DFT results

formula  symmetry  method  result
rock-salt tantalum carbide  Fm-3m  LAK  conventional cell volume (8 atoms) 90.76 Å³
2H Cu3Al martensite  -  DFT-PBE  cell volume V (8 atoms) 99.80 Å³
zinc diarsenide  Pna21  DFT (LDA)  volume of the unit cell 270.3 Å³; number of atoms in the cell 12; volume per atom 22.53 Å³
Co3SeS5  P21  DFT (r2SCAN)  unit cell volume 524.9 Å³; number of formula units Z 4
CsCoCrSe2  I-4m2  DFT (r2SCAN)  unit-cell volume (10 atoms) 249.3 Å³
silver indium selenide  R3m  DFT-PBEsol  unit-cell volume (hexagonal axes) 329.8 Å³; number of formula units Z 3; volume per atom 27.48 Å³
NaLiHgTe2  P-4m2  PET-OMAD-S (machine-learned potential)  cell volume 150.9 Å³; number of atoms in the cell 5; volume per atom 30.17 Å³
BaTi15C12O6  P63/mcm  DFT (r2SCAN)  unit cell volume 780.0 Å³; number of formula units Z 2
silver hexafluorotantalate  P42/mcm  hybrid DFT (HSE06)  unit cell volume 251.7 Å³; number of formula units Z 2
TaNb2N3  Cm  DFT (r2SCAN)  cell volume V 130.0 Å³; number of atoms in the cell 12
Ca2TiO4  P4122  DFT (r2SCAN)  volume of the unit cell 380.9 Å³; number of atoms in the cell 28
TiTaCoSi2  I-4m2  DFT-PBEsol  unit cell volume (10 atoms) 148.9 Å³; volume per atom 14.89 Å³
indium arsenate  Cmcm  DFT (r2SCAN)  unit cell volume (24 atoms) 314.4 Å³
barium disilicide  P6/mmm  DFT (LDA)  unit-cell volume (3 atoms) 71.64 Å³
NaHg2InTe4  I-42m  r2SCAN+rVV10  unit cell volume 577.6 Å³; number of formula units Z 2
LiCaVO4  Cmcm  PBE+U  unit cell volume 370.4 Å³; number of atoms in the cell 28; volume per atom 13.23 Å³
BeV3N4  P63mc  DFT (r2SCAN)  volume of the conventional unit cell 132.3 Å³; number of atoms in the cell 16
MnFe3Co2Ni2  C222  PET-OMat-S (machine-learned potential)  volume of the conventional unit cell (Z = 2) 179.9 Å³
SrGaAlTe4  P4/nbm  DFT (r2SCAN)  unit-cell volume (Z = 2) 470.8 Å³; volume per atom 33.63 Å³
MgPt2Cu  Fm-3m  DFT-PBE  volume of the unit cell (16 atoms) 235.5 Å³
CaGaN  P4/mmm  rev-vdW-DF2  unit cell volume (3 atoms) 49.43 Å³
RuPt2AgCu4  R-3m  SevenNet-0 (machine-learned potential)  unit cell volume (hexagonal axes) 328.9 Å³; number of atoms in the cell 24
KAs4O6Br  P6/mmm  rev-vdW-DF2  volume of the conventional unit cell (Z = 1) 216.7 Å³
SrPtH4  I4/mcm  r2SCAN+rVV10  volume of the unit cell 290.4 Å³; number of atoms in the cell 24